Ba₂OSe in Pnma
functional: r²SCAN+rVV10
m*_h,∥c: 2.6 mₑ
hole effective mass along [100]: 2.7 mₑ
b-axis hole mass m_h,b: 2.9 mₑ

K₄Se₂SnTe₂ in Pnma
functional: r²SCAN+rVV10
hole effective mass along [100]: 0.82 mₑ
b-axis hole mass m_h,b: 2.4 mₑ
m*_h,∥c: 3.1 mₑ

MgHgI2 in R-3m
functional: r²SCAN+rVV10
hole effective mass in the ab plane: 0.93 mₑ
m*_h,∥c: 19 mₑ

CuInS₄Sc₂ in Cmcm
functional: DFT (r2SCAN)
b-axis hole mass m_h,b: 0.35 mₑ
hole effective mass along [100]: 0.47 mₑ
m*_h,∥c: 1.2 mₑ

Na2MnF4 in Pbam
functional: r²SCAN+U
m*_h,∥c: 12 mₑ

GeO₅RbSb in Pna2₁
functional: DFT (r2SCAN)
m*_h,∥c: 3.3 mₑ
b-axis hole mass m_h,b: 27 mₑ
hole effective mass along [100]: 44 mₑ

BaHfO₉Si₃ in P6̄c2
functional: DFT (r2SCAN)
hole effective mass in the ab plane: 9.0 mₑ
m*_h,∥c: 1.3 mₑ

F₅Nb in Pnma
functional: r²SCAN+rVV10
b-axis hole mass m_h,b: 4.4 mₑ
hole effective mass along [100]: 32 mₑ
m*_h,∥c: 46 mₑ

ClNaO₄ in Pnma
functional: DFT (r2SCAN)
b-axis hole mass m_h,b: 3.4 mₑ
hole effective mass along [100]: 14 mₑ
m*_h,∥c: 19 mₑ

CuAu-ordered AlGaN₂ in P4̄m2
functional: DFT (r2SCAN)
hole effective mass in the ab plane: 0.97 mₑ
m*_h,∥c: 1.4 mₑ

PbNpBO6 in C2
functional: DFT (r2SCAN)
valence-band hole effective mass at an angle of 12° to the reciprocal axis c*: 0.59 mₑ
hole effective mass at 12° from the a axis: 1.0 mₑ
b-axis hole mass m_h,b: 5.3 mₑ

monoclinic CeO₄Ta
functional: r²SCAN+U
m_h at 2° to [001]: 38 mₑ

As₄K₆NbTl in Pnma
functional: r²SCAN+rVV10
m*_h,∥c: 2.0 mₑ
hole effective mass along [100]: 8.4 mₑ
b-axis hole mass m_h,b: 17 mₑ

C₁₀H₈N₆Se₂Zn in Cmce
functional: r²SCAN+rVV10
m*_h,∥c: 2.9 mₑ
hole effective mass along [100]: 14 mₑ
b-axis hole mass m_h,b: 22 mₑ

Cl₉Li₂NpRb₃ in P3̄m1
functional: r²SCAN+rVV10
hole effective mass in the ab plane: 8.4 mₑ
m*_h,∥c: 23 mₑ

KO₈S₂Y in P3̄
functional: DFT (r2SCAN)
hole effective mass in the ab plane: 7.8 mₑ
m*_h,∥c: 18 mₑ

CaCoN₂Sr in C2/m
functional: DFT (r2SCAN)
b-axis hole mass m_h,b: 1.4 mₑ

RbEuCr2O8 in C2/m
functional: DFT (r2SCAN)
hole effective mass along [100]: 4.8 mₑ
b-axis hole mass m_h,b: 16 mₑ

Br₂Cl₂W in C2/m
functional: r²SCAN+U+rVV10
valence-band hole effective mass at an angle of 10° to the reciprocal axis c*: 3.1 mₑ
b-axis hole mass m_h,b: 6.1 mₑ

C₂₀H₂₂CuN₄O₈ in P1̄
functional: r²SCAN+rVV10
hole effective mass at 15° from [011]: 2.0 mₑ
hole effective mass at 20° from [011̄]: 2.5 mₑ
hole effective mass at 6° from the a* axis: 20 mₑ

BaLaBiO4 in Imma
functional: DFT (r2SCAN)
m*_h,∥c: 1.0 mₑ
hole effective mass along [100]: 1.4 mₑ
b-axis hole mass m_h,b: 1.6 mₑ

Bi4O5Br2 in P21
functional: DFT (r2SCAN)
b-axis hole mass m_h,b: 6.8 mₑ
hole effective mass at 6° from [101]: 7.4 mₑ
hole effective mass at 23° from [101̄]: 35 mₑ

SnB4S7 in Pmn21
functional: DFT (r2SCAN)
b-axis hole mass m_h,b: 0.52 mₑ
m*_h,∥c: 0.94 mₑ
hole effective mass along [100]: 0.98 mₑ

Na₂O₂Pd in Immm
functional: DFT (r2SCAN)
hole effective mass along [100]: 1.3 mₑ
m*_h,∥c: 4.8 mₑ
b-axis hole mass m_h,b: 7.6 mₑ